Simulation summary

Formula	Space group	Case	Functional	Remark	Result
Co8RuS8	Fm-3m	-	r2SCAN	-	Co root mean square displacement (1D RMSD) at 0 K 0.038 Å; Ru root mean square displacement (1D RMSD) at 0 K 0.032 Å; S root mean square displacement (1D RMSD) at 0 K 0.043 Å
Mg5VO6	C2/m	-	r2SCAN	-	net spin moment 0.2 μB/atom
cubic intermetallic CaLaAgSn	F-43m, cubic	-	r2SCAN	-	bulk modulus B 51 GPa
tetragonal ordered Hf3In0.5Ga0.5	P4/mmm, tetragonal	-	r2SCAN	-	wavelength of the reflectance dip 720 nm; reflectance at the dip minimum 60 %
rhombohedral hafnium vanadium oxide (HfVO3)	R3c, rhombohedral	-	r2SCAN+U	-	shear modulus G 77 GPa; elastic modulus (E) 203 GPa
Sc2Ag3Zn4	P-3m1	-	r2SCAN	-	wavelength of the reflectance dip 410 nm; reflectance at the dip minimum 38 %
RbMgBiCl6	P312	at 1.5 GPa	HSE06	-	relative change in volume ΔV/V0 -8.834 %
La2STeH2	P-3m1	+1% uniaxial strain along [1-100]	HSE06	-	cell volume per atom 20 Å³ per atom
hexagonal SrBi4Si3O13	P6_3, hexagonal	-	r2SCAN	-	n(Bi 6s) per atom summed over filled states 1.8; occupied Bi 6s band center relative to the valence band maximum -7.94 eV; n(Bi 6p) per atom summed over filled states 1.3; occupied Bi 6p band center relative to the valence band maximum -3.72 eV; n(Si 3p) per atom summed over filled states 0.9; occupied Si 3p band center relative to the valence band maximum -4.22 eV
C16H17NO3S	P-1	-	r2SCAN+rVV10 shifted to the HSE06 gap	-	refractive index at 589 nm at 50° to the c axis 1.60; refractive index for 589 nm light polarised at an angle of 37° to the a-axis 1.93; refractive index n at 28° from [010] (λ = 589 nm) 2.01
triclinic V4O7F5	P1, triclinic	at a temperature of 600 K	r2SCAN+U	-	median mean free path Λ of thermal energy carriers 2.3 nm; thermal-conductivity-weighted median phonon group velocity 3.0 km/s; thermal-conductivity-weighted median phonon lifetime 0.86 ps
orthorhombic zinc carbonate	Pnma, orthorhombic	-	r2SCAN	-	mean on-site force constant Φii of Zn 124 N/m; mean on-site force constant Φii of C 889 N/m; mean on-site force constant Φii of O 399 N/m
CdI2-type silicon disulfide	-	-	r2SCAN+rVV10	-	mh* (ab plane) 0.41 mₑ; c-axis hole mass mh,c 4.4 mₑ
rhombohedral sodium dysprosium hafnium sulfide (Na3Dy3HfS8)	R-3m, rhombohedral	-	r2SCAN	-	ΔE(VB1–VB2) 0.00 eV
rhombohedral aluminum bismuth sulfide (AlBiS2)	R-3m, rhombohedral	(11-20)-oriented surface, 5.2-Å-thick slab	mBEEF	-	workfunction 5.1 eV
cubic Sc4P3Bi	Pm-3m, cubic	-	HSE06	-	cell volume per atom 21 Å³ per atom
AlTi3N5	Cmcm	-	r2SCAN	-	formation energy -1.6 eV atom⁻¹
cubic intermetallic YScAl4	F-43m, cubic	-	r2SCAN	-	nearest-neighbour Al–Al distance 2.72 Å; nearest-neighbour Sc–Al distance 3.20 Å; nearest-neighbour Y–Al distance 3.20 Å
orthorhombic CaScO(BO3)	Pnma, orthorhombic	-	r2SCAN	-	magnitude of CQ(Sc) 26.3 MHz; highest NQR transition frequency for Sc 5.64 MHz; main component Vzz of the EFG tensor at B 2.74 ×10²¹ V/m²; EFG asymmetry (B) 0.09; magnitude of CQ(B) 2.69 MHz; highest NQR transition frequency for B 1.35 MHz
Mg2V3O8	P63mc	-	r2SCAN	doubtful: the cells may differ in a second way, such as a distortion that only some of them made, so their differences needn't come from the stated change	lowest optical-branch frequency at the BZ center (negative for an imaginary mode) -182.3 cm^-1
Tl3Pb2NpS6	C2/m	-	r2SCAN+rVV10	-	energy offset ΔE to the next same-spin valence band 0.03 eV
wurtzite AlN	P63mc	Y on Al's site next to Zn on Al's site	r2SCAN	-	E_bind for (Y_Al–Zn_Al)[1+] from Y_Al[0] + Zn_Al[1+] (positive means attraction) 0.23 eV; E_bind for (Y_Al–Zn_Al)[0] from Y_Al[0] + Zn_Al[0] (positive means attraction) 0.25 eV; E_bind for (Y_Al–Zn_Al)[1−] from Y_Al[0] + Zn_Al[1−] (positive means attraction) 0.05 eV
monoclinic intermetallic YMn9Fe3	C2/m, monoclinic	-	r2SCAN	-	net spin moment 0.1 μB/atom
Pt8SnGe	C2/m	-	HSE03	-	calculated bandgap 0.0 eV
SiSSe	C2/m	-4.5% biaxial strain in the (001) plane	HSE06+BSE	-	binding energy of the first direct exciton 0.795 eV; refractive index at 589 nm including excitonic effects 2.328
monoclinic C7H11NO3S	Cc, monoclinic	-	r2SCAN+rVV10	-	⟨q_Bader⟩(C) 0.19 e; ⟨q_Bader⟩(H) 0.06 e; ⟨q_Bader⟩(O) -1.26 e; ⟨q_Bader⟩(N) -1.33 e; ⟨q_Bader⟩(S) 3.08 e
tetragonal ordered CuGa0.5Al0.5Te2	I-4, tetragonal	conduction-band electrons	HSE06 with spin–orbit coupling	-	maximum power factor per unit relaxation time (PF/τ) at 300 K 6.5 ×10¹⁰ W/(m K² s); maximum power factor per unit relaxation time (PF/τ) at 600 K 22 ×10¹⁰ W/(m K² s); maximum power factor per unit relaxation time (PF/τ) at 900 K 38 ×10¹⁰ W/(m K² s)
rhombohedral KClF2	R-3m, rhombohedral	(11-20)-oriented surface, 13.0-Å-thick slab	HSEsol	doubtful: it includes the strain energy of another functional's geometry	surface energy σ 0.2 J m-2
chalcopyrite CdGeAs2	I-42d	-	r2SCAN	-	cell volume per atom 25 Å³ per atom
hexagonal intermetallic Mg2PtGa3	P6_3/mmc, hexagonal	-	r2SCAN	-	⟨q_Bader⟩(Mg) 1.61 e; ⟨q_Bader⟩(Pt) -2.06 e; ⟨q_Bader⟩(Ga) -0.39 e
orthorhombic intermetallic Sc6PdAg5	Cmmm, orthorhombic	-	r2SCAN	-	real permittivity ε′ at 633 nm -2.9; ε2 at 633 nm 6.2
monoclinic RbCdPO4	P2_1/m, monoclinic	-	r2SCAN	-	n(Rb 4p) per atom summed over filled states 6.0; occupied Rb 4p band center relative to the valence band maximum -8.76 eV; n(Cd 4d) per atom summed over filled states 10; occupied Cd 4d band center relative to the valence band maximum -6.30 eV; n(P 3p) per atom summed over filled states 1.1; occupied P 3p band center relative to the valence band maximum -4.55 eV